DFT results

compound & case & method & initial-state contribution to the binding energy shift [eV] \\
\hline
anti-ThCr2Si2-type La2BiO2 & inner-shell 3d electrons of La atoms, reference: fcc lanthanum, in space group 225 & r²SCAN & -0.87 \\